Simulation summary

Al4GaAg3 in Pmn21, no. 31 was studied in r2SCAN, where its n(Ag 4d) per atom summed over filled states equals 9.7, its Ag 4d-band center vs. E_F (occupied states) equals -5.79 eV, its n(Ga 4s) per atom summed over filled states equals 1.3, its Ga 4s-band center vs. E_F (occupied states) equals -6.02 eV, its n(Ga 4p) per atom summed over filled states equals 2.3 and its Ga 4p-band center vs. E_F (occupied states) equals -3.58 eV. Within r2SCAN and HSE06, Mg2CuTeO6 in P1, no. 1 is found to have a largest longitudinal component of the piezoelectric stress tensor in any direction of 1.15 C/m2, a maximum longitudinal piezoelectric strain coefficient of 15.8 pC/N, a largest piezoelectric shear constant d of 22.7 pC/N, an absolute value of the hydrostatic piezoelectric charge coefficient of 6.2 pC/N, a largest longitudinal piezoelectric voltage constant of 135 mV m/N and a maximum thickness-mode electromechanical coupling coefficient k_t² of 8.7 %. ordered Mg1.5Zn0.5Au in P4/mmm, no. 123 was studied in PBEsol, where its frequency of the lowest Γ-point optical mode (negative values denote imaginary frequencies) equals 60.79 cm-1. Within r2SCAN+U, La5Mo2O12 in P1 is found to have a stiffness coefficient c44 of 55.9 GPa, a stiffness coefficient c55 of 46.0 GPa, a stiffness coefficient c66 of 52.0 GPa, a stiffness coefficient c14 of -6.4 GPa, a stiffness coefficient c15 of 1.7 GPa and a stiffness coefficient c16 of -0.9 GPa. KOsONBr5 in P-1 was studied in r2SCAN+rVV10, where its principal EFG component V_zz at the K site equals -0.69 ×10²¹ V/m², its K-site field-gradient asymmetry parameter equals 0.60, its size of the K NMR quadrupolar coupling C_Q equals 1.01 MHz, its highest-frequency K NQR line equals 0.532 MHz, its principal EFG component V_zz at the O site equals 8.26 ×10²¹ V/m² and its O-site field-gradient asymmetry parameter equals 0.02. A Bi-site vacancy (VBi) in Mo2InBi3O12 in C2/c, no. 15 (site 4e at 0 0.16 0.25) was studied in r2SCAN with HSE06 band edges, where its number of unpaired electrons in the +2 charge state equals 1, its number of unpaired electrons in the +1 charge state equals 2, its number of unpaired electrons in the 0 charge state equals 1, its number of unpaired electrons in the -1 charge state equals 0.00 and its number of unpaired electrons in the -3 charge state equals 0.00. TiPd5Cu4 in P4/mmm was studied in r2SCAN, where its avg. Im ε_inter for λ from 800 to 2500 nm equals 47. Within r2SCAN, MAB phase Mo2AlB2 in Cmmm is found to have an interband contribution to ε_2 at 3 eV of 23 and an interband contribution to ε_2 at 5 eV of 10.